Calculated properties

Crystal  Symmetry  Theory  Result
AlFe3Ti2  #194  DFT (r2SCAN)  unit cell volume 162.2 Å³; number of formula units Z 2
C4Ta2TiV  #12  PET-OMAD-S (machine-learned potential)  cell volume (Z = 2) 162.4 Å³
BiFPo  #156  r2SCAN+rVV10  unit cell volume 77.55 Å³; number of atoms in the cell 3
AgIn3Ir2  #123  MS-PBEl  volume of the unit cell 106.6 Å³; number of atoms in the cell 6
MgO2Zn  #123  rigid-ion Morse (force field)  unit cell volume 37.16 Å³; number of formula units Z 1
potarite (PdHg)  P4/mmm  DFT (r2SCAN)  unit cell volume (2 atoms) 35.37 Å³
SrZrCu2  P4/mmm  hybrid DFT (HSE06)  unit cell volume (4 atoms) 86.28 Å³
rutile-type ZrO2  P42/mnm  DFT (PBEsol)  unit cell volume 76.40 Å³; number of formula units Z 2; volume per atom 12.73 Å³
KPPb  #186  r2SCAN+rVV10  volume of the conventional unit cell 183.5 Å³; number of atoms in the cell 6
Cd5S4Se  #71  PET-MAD-S 1.6 (machine-learned potential)  conventional cell volume 414.6 Å³; number of formula units Z 2
NbCu4  Pmma  DFT (r2SCAN)  unit cell volume 1018 Å³; number of formula units Z 16
FeSi-type cobalt monosilicide  -  PET-MAD-S 1.6 (machine-learned potential)  unit cell volume 83.93 Å³; number of atoms in the cell 8